Calculated properties

YbSiO3 [Pm-3m] by r²SCAN => plasma frequency 1.24 eV, rms Fermi velocity 1.67 ×10⁵ m/s, resistivity times mean free path 135 ×10⁻¹⁶ Ω m²
CaYMg2 [P4/mmm, no. 123] by r²SCAN => plasma frequency 3.49 eV, rms Fermi velocity 4.72 ×10⁵ m/s, resistivity times mean free path 20.1 ×10⁻¹⁶ Ω m², lowest plasma frequency 2.90 eV, highest plasma frequency 4.44 eV, resistivity times mean free path along best axis 13.0 ×10⁻¹⁶ Ω m²
NbNi4P16 [C2/c, no. 15] by r²SCAN => plasma frequency 1.64 eV, rms Fermi velocity 2.27 ×10⁵ m/s, resistivity times mean free path 45.2 ×10⁻¹⁶ Ω m², lowest plasma frequency 1.23 eV, highest plasma frequency 2.00 eV, resistivity times mean free path along best axis 33.2 ×10⁻¹⁶ Ω m²
Ag11In9 [P2/m, no. 10] by r²SCAN => plasma frequency 5.54 eV, rms Fermi velocity 9.45 ×10⁵ m/s, resistivity times mean free path 16.1 ×10⁻¹⁶ Ω m², lowest plasma frequency 4.72 eV, highest plasma frequency 6.41 eV, resistivity times mean free path along best axis 12.7 ×10⁻¹⁶ Ω m²
CaMnCoC2 [I-4m2, no. 119] by r²SCAN => plasma frequency 2.56 eV, rms Fermi velocity 2.48 ×10⁵ m/s, resistivity times mean free path 21.2 ×10⁻¹⁶ Ω m², lowest plasma frequency 1.93 eV, highest plasma frequency 2.82 eV, resistivity times mean free path along best axis 19.3 ×10⁻¹⁶ Ω m²
LaIr3P2 [C2/m] by r²SCAN => plasma frequency 2.11 eV, rms Fermi velocity 3.59 ×10⁵ m/s, resistivity times mean free path 41.8 ×10⁻¹⁶ Ω m², lowest plasma frequency 1.50 eV, highest plasma frequency 2.56 eV, resistivity times mean free path along best axis 27.4 ×10⁻¹⁶ Ω m²
Nb2Pd [Fmmm, no. 69] by r²SCAN => plasma frequency 5.95 eV, rms Fermi velocity 5.83 ×10⁵ m/s, resistivity times mean free path 8.53 ×10⁻¹⁶ Ω m², lowest plasma frequency 5.06 eV, highest plasma frequency 7.31 eV, resistivity times mean free path along best axis 5.50 ×10⁻¹⁶ Ω m²
LaPt2Ge [Pnma] by r²SCAN => plasma frequency 2.17 eV, rms Fermi velocity 3.79 ×10⁵ m/s, resistivity times mean free path 42.6 ×10⁻¹⁶ Ω m², lowest plasma frequency 1.87 eV, highest plasma frequency 2.51 eV, resistivity times mean free path along best axis 32.4 ×10⁻¹⁶ Ω m²
TiRhAl [P-62m, no. 189] by r²SCAN => plasma frequency 1.55 eV, rms Fermi velocity 2.15 ×10⁵ m/s, resistivity times mean free path 50.5 ×10⁻¹⁶ Ω m², lowest plasma frequency 1.53 eV, highest plasma frequency 1.60 eV, resistivity times mean free path along best axis 49.2 ×10⁻¹⁶ Ω m²
ZrNi6Al6 [Immm] by r²SCAN => plasma frequency 3.18 eV, rms Fermi velocity 3.35 ×10⁵ m/s, resistivity times mean free path 18.9 ×10⁻¹⁶ Ω m², lowest plasma frequency 2.37 eV, highest plasma frequency 4.36 eV, resistivity times mean free path along best axis 11.6 ×10⁻¹⁶ Ω m²
Ti3IrN [Pm-3m, no. 221] by r²SCAN => plasma frequency 4.41 eV, rms Fermi velocity 4.11 ×10⁵ m/s, resistivity times mean free path 11.4 ×10⁻¹⁶ Ω m²
Ag4Cl6F [C2, no. 5] by r2SCAN+rVV10 => plasma frequency 1.95 eV, rms Fermi velocity 2.57 ×10⁵ m/s, resistivity times mean free path 35.9 ×10⁻¹⁶ Ω m², lowest plasma frequency 1.19 eV, highest plasma frequency 2.87 eV, resistivity times mean free path along best axis 18.3 ×10⁻¹⁶ Ω m²
La2Al2Sn [Cmcm, no. 63] by r²SCAN => plasma frequency 2.30 eV, rms Fermi velocity 3.75 ×10⁵ m/s, resistivity times mean free path 36.3 ×10⁻¹⁶ Ω m², lowest plasma frequency 0.76 eV, highest plasma frequency 2.99 eV, resistivity times mean free path along best axis 21.3 ×10⁻¹⁶ Ω m²
Ca2Ir2Si [C2/c] by r²SCAN => plasma frequency 2.46 eV, rms Fermi velocity 4.59 ×10⁵ m/s, resistivity times mean free path 40.3 ×10⁻¹⁶ Ω m², lowest plasma frequency 1.50 eV, highest plasma frequency 3.45 eV, resistivity times mean free path along best axis 22.0 ×10⁻¹⁶ Ω m²
Ti4NiIr3 [I4/mmm, no. 139] by r²SCAN => plasma frequency 3.69 eV, rms Fermi velocity 2.68 ×10⁵ m/s, resistivity times mean free path 10.4 ×10⁻¹⁶ Ω m², lowest plasma frequency 3.54 eV, highest plasma frequency 3.97 eV, resistivity times mean free path along best axis 9.54 ×10⁻¹⁶ Ω m²
Sr2MnSbSe5 [Cmc21] by r2SCAN+rVV10 => plasma frequency 1.26 eV, rms Fermi velocity 2.08 ×10⁵ m/s, resistivity times mean free path 69.0 ×10⁻¹⁶ Ω m², lowest plasma frequency 0.64 eV, highest plasma frequency 1.67 eV, resistivity times mean free path along best axis 40.0 ×10⁻¹⁶ Ω m²